[HSE06 hybrid DFT] a-Al50N50, point defect Cl_i (remark: this method missed its lab check in oxides; a learned potential made the glass; only 2 of 6 sites gave a value): 1σ site-to-site variation in the vertical trap level above EV, charge state change +1 to 0 = 0.32 eV
[HSE06 hybrid DFT] amorphous Y2O3, C on O's site (remark: this method missed its lab check; a learned potential made the glass): 1σ site-to-site variation in the vertical trap level above EV, charge state change -2 to -1 = 0.22 eV
[HSE06 hybrid DFT] a-Ti33.33O66.67, point defect Co_Ti (remark: this method missed its lab check; a learned potential made the glass): 1σ site-to-site variation in the vertical trap level above EV, charge state change -1 to 0 = 0.30 eV, 1σ site-to-site variation in the vertical trap level above EV, charge state change -1 to -2 = 0.24 eV, 1σ site-to-site variation in the vertical trap level above EV, charge state change -2 to -1 = 0.34 eV
[HSE06 hybrid DFT] a-Si33.33O66.67, point defect Al_Si (remark: this method missed its lab check; a learned potential made the glass; HSE06 spreads holes too much in silica): 1σ site-to-site variation in the vertical trap level above EV, charge state change 0 to -1 = 0.40 eV, 1σ site-to-site variation in the vertical trap level above EV, charge state change -1 to 0 = 0.15 eV
[HSE06 hybrid DFT] a-Al25Si12.5O62.5, point defect Co_Al (remark: this method missed its lab check; a learned potential made the glass; HSE06 spreads holes too much in silica; only 2 of 6 sites gave a value): 1σ site-to-site variation in the vertical trap level above EV, charge state change 0 to +1 = 0.05 eV
[HSE06 hybrid DFT] amorphous Al2O3, S on O's site (remark: this method missed its lab check; a learned potential made the glass): 1σ site-to-site variation in the vertical trap level above EV, charge state change +2 to +1 = 0.27 eV, 1σ site-to-site variation in the vertical trap level above EV, charge state change +1 to 0 = 0.37 eV
[HSE06 hybrid DFT] a-Hf18.18Si18.18O45.45N18.18, point defect Mo_Hf (remark: this method missed its lab check in oxides; a learned potential made the glass; often inside a band): 1σ site-to-site variation in the vertical trap level above EV, charge state change +1 to +2 = 0.31 eV
[HSE06 hybrid DFT] a-Si40N40O20, point defect H_O (remark: this method missed its lab check in oxides; a learned potential made the glass; only 2 of 6 sites gave a value): 1σ site-to-site variation in the vertical trap level above EV, charge state change +1 to 0 = 0.30 eV
[HSE06 hybrid DFT] a-Ta28.57O71.43, point defect Ce_Ta (remark: this method missed its lab check; a learned potential made the glass): 1σ site-to-site variation in the vertical trap level above EV, charge state change 0 to -1 = 0.52 eV, 1σ site-to-site variation in the vertical trap level above EV, charge state change -1 to -2 = 0.33 eV, 1σ site-to-site variation in the vertical trap level above EV, charge state change -2 to -1 = 0.30 eV
[HSE06 hybrid DFT] a-Ge33.33O66.67, point defect Ti_Ge (remark: this method missed its lab check; a learned potential made the glass): 1σ site-to-site variation in the vertical trap level above EV, charge state change +1 to 0 = 0.56 eV, 1σ site-to-site variation in the vertical trap level above EV, charge state change -1 to 0 = 0.36 eV
[HSE06 hybrid DFT] amorphous Si4O5N2, Os on Si's site (remark: this method missed its lab check in oxides; a learned potential made the glass; HSE06 spreads holes too much in silica): 1σ site-to-site variation in the vertical trap level above EV, charge state change +2 to +1 = 0.48 eV, 1σ site-to-site variation in the vertical trap level above EV, charge state change +1 to 0 = 0.37 eV, 1σ site-to-site variation in the vertical trap level above EV, charge state change 0 to +1 = 0.34 eV, 1σ site-to-site variation in the vertical trap level above EV, charge state change 0 to -1 = 0.62 eV, 1σ site-to-site variation in the vertical trap level above EV, charge state change -1 to 0 = 0.32 eV, 1σ site-to-site variation in the vertical trap level above EV, charge state change -2 to -1 = 0.81 eV
[HSE06 hybrid DFT] a-Hf16.67Si16.67O66.67, point defect N_O (remark: this method missed its lab check; a learned potential made the glass; often inside a band): 1σ site-to-site variation in the vertical trap level above EV, charge state change 0 to +1 = 0.13 eV
[HSE06 hybrid DFT] a-Zr33.33O66.67, point defect Ge_Zr (remark: this method missed its lab check; a learned potential made the glass; only 3 of 6 sites gave a value): 1σ site-to-site variation in the vertical trap level above EV, charge state change +1 to 0 = 0.02 eV
[HSE06 hybrid DFT] amorphous Sc2O3, interstitial Al (remark: this method missed its lab check; a learned potential made the glass): 1σ site-to-site variation in the vertical trap level above EV, charge state change +1 to +2 = 0.30 eV